Simulation summary

formula & symmetry & case & functional & remark & result \\
\hline
ScZr5Ni6 & Immm & - & r2SCAN & - & plasma frequency 3.33 eV; rms Fermi velocity 2.85 ×10⁵ m/s; resistivity times mean free path 13.9 ×10⁻¹⁶ Ω m²; lowest plasma frequency 2.88 eV; highest plasma frequency 3.82 eV; resistivity times mean free path along best axis 10.8 ×10⁻¹⁶ Ω m² \\
Sn3TiCs12Te12 (10-1) & P1 & - & r2SCAN & - & surface energy 0.18 J/m2 \\
La3CoSn & Pm-3m & +0.8% biaxial strain in the (111) plane & SevenNet-l3i5 (machine-learned potential) & - & lowest optical phonon at the zone centre (negative if imaginary) 37.13 cm⁻¹ \\
Y5La11O24 & C2 & - & HSE06 & - & calculated band gap 4.61 eV \\
SnBaS2 & P21/c & - & r2SCAN+rVV10 shifted to the HSE06 gap & - & refractive index at long wavelengths 2.57; electronic permittivity 6.59; refractive index at 589 nm 2.85; birefringence at long wavelengths 0.075; birefringence at 589 nm 0.070; onset of direct absorption at 1 per μm 2.60 eV \\
Ir3Rh4Mg & C2/m & - & r2SCAN & - & resistivity times mean free path along worst axis 10.1 ×10⁻¹⁶ Ω m² \\
CoNiP4O12 & C2/c & T = 300 K & r2SCAN+U & - & frequency below which heat is carried in 100 nm grains (50%) 70 cm-1; frequency below which heat is carried in 100 nm grains (90%) 236 cm-1 \\
orthorhombic Sr2Si & Pnma & B substitutional on Si (B_Si) & r2SCAN with HSE06 band edges & - & unpaired electrons (charge +2) 1; unpaired electrons (charge 0) 1; unpaired electrons (charge -1) 0.00 \\
BiI3 & P-31m & interstitial Li atom (Li_i), in equilibrium with the competing phases the host would decompose into & r2SCAN+rVV10 with HSE06 band edges & further charges may be stable & formation energy with Fermi level at valence band top (charge +1) -1.49 eV \\
VNbSe5 & P21/m & - & r2SCAN+rVV10 & - & volume 21.7 Å³/atom \\
OsCl3 & P63/mcm & - & r2SCAN+rVV10 & the magnetic order is undecided & largest atomic moment 0.11 μB; magnetisation 0.03 T; size of the spin polarisation at Fermi level 34 %; lead of parallel spins over the best other order 1 meV per magnetic atom \\
ScFrSe2 & R-3m & - & HISS & - & lowest optical phonon at the zone centre (negative if imaginary) 52.26 cm⁻¹ \\
SnNi2MnN & P4/mmm & - & SevenNet-l3i5 (machine-learned potential) & - & volume 12.1 Å³/atom \\
BeHCl & Cmc21 & - & r2SCAN+rVV10 & - & volume 14.2 Å³/atom \\
ZnCaAs & C2/m & - & r2SCAN + spin-orbit coupling & The undoped crystal's own electrons and holes change the coefficient by 10 μV/K or more up to 10¹⁸ per cm³ at 600 K and up to 10¹⁹ at 900 K, and the second set's often at heavier doping and lower temperature too. Those values hang on the gap, and on giving electrons and holes the same relaxation time. r2SCAN usually makes a gap too narrow. HSE06 gives these bands a gap of 0.77 eV & undoped Seebeck coefficient (third, 300 K) 20 μV/K; undoped Seebeck coefficient (third, 600 K) -78 μV/K; undoped Seebeck coefficient (third, 900 K) -127 μV/K \\
Ni4Bi3LaO12 & P1 & - & r2SCAN+U & - & energy above hull 36 meV/atom; density 8.38 g/cm³; formation energy with spin-orbit coupling -1.429 eV/atom \\
Sn4PtIr & P4/mmm & - & r2SCAN & - & elastic constant (C11) 172 GPa; elastic constant (C12) 96.6 GPa; elastic constant (C13) 91.6 GPa; elastic constant (C33) 172 GPa; elastic constant (C44) 39.5 GPa; elastic constant (C66) 41.1 GPa \\
MgxCu1−xO (x = 0.75) & Fm-3m & chemically disordered alloy & r2SCAN & - & mean sizes of spin moments in atomic spheres (Cu) 0.66 μB \\
ordered Mg0.5Cd0.5Te & Cm & T = 300 K & r2SCAN+rVV10 & - & lattice thermal conductivity 4.2 W/(m K); isotopically pure lattice thermal conductivity 4.3 W/(m K); lattice thermal conductivity in 100 nm grains 2.0 W/(m K); lattice thermal diffusivity 3.6 mm²/s; isochoric heat capacity 1.17 MJ/(m³ K); heat capacity weighted anharmonic linewidth percent of frequency 1.4 \\
ScIr2Ga3 & Cmcm & - & r2SCAN & - & field gradient Vzz (Sc) -4.79 ×10²¹ V/m²; field gradient's asymmetry (Sc) 0.94; quadrupole coupling size (Sc) 25.5 MHz; highest NQR line (Sc) 4.94 MHz \\
Fe15Ti2Y2 & R-3m & - & r2SCAN & - & states at the Fermi level 0.47 per eV per atom \\
Hg2GeSiP4 & I-4 & (001) surface, ending in half a plane of P over HgSi, from the bulk band edges & r2SCAN & - & surface electron affinity 4.42 eV \\
Y3Pd2Zn & P4/mmm & - & r2SCAN & - & permittivity at 633 nm (ε1) -6.2; permittivity at 633 nm (ε2) 11 \\
NaBr(110)/Mg2GeO4(110) junction & - & - & r2SCAN+rVV10 & - & work of separation 1.16 J/m²; shortest distance across 2.22 Å; interface dipole -0.250 eV \\
Cu2YLiP2 (10-10) & P-3m1 & 3.4-Å-thick slab & r2SCAN & - & work function 4.09 eV \\
Pd7Se2(100)/WS2(0001) junction & - & - & r2SCAN+rVV10 & - & shortest distance across 2.33 Å; interface dipole 0.35 eV \\
Ni3GeAs & Pmmn & - & r2SCAN & - & field gradient Vzz (Ge) -11.4 ×10²¹ V/m²; field gradient's asymmetry (Ge) 0.31; quadrupole coupling size (Ge) 54.2 MHz; highest NQR line (Ge) 8.96 MHz; field gradient Vzz (As) -8.44 ×10²¹ V/m²; field gradient's asymmetry (As) 0.39 \\
Gd2CI & P63/mmc & - & r2SCAN & - & electrons per atom (filled shells, Gd 5d) 2.1; band centre from the Fermi level (filled shells, Gd 5d) -3.18 eV; electrons per atom (filled shells, Gd 4f) 7.0; band centre from the Fermi level (filled shells, Gd 4f) -5.54 eV; electrons per atom (filled shells, C 2p) 3.3; band centre from the Fermi level (filled shells, C 2p) -2.26 eV \\
ordered Mg0.5Hg0.25Zn0.25Se0.75S0.25 & Cm & under 1.5 GPa pressure & PBEsol+D3 & - & calculated band gap 1.21 eV \\
Dy2O3 & R-3c & - & r2SCAN & - & mean electron effective mass 0.48 m_e \\
Sn4InMg5 & P4/mmm & - & r2SCAN & - & field gradient Vzz (In) 1.33 ×10²¹ V/m²; field gradient's asymmetry (In) 0.00; quadrupole coupling size (In) 24.9 MHz; highest NQR line (In) 4.14 MHz \\
Nb2Ru6B & Fm-3m & (111) surface, 9.1 Å film & HSE06 & - & density of states within about 0.2 eV of the Fermi level 0.602 states/eV per atom \\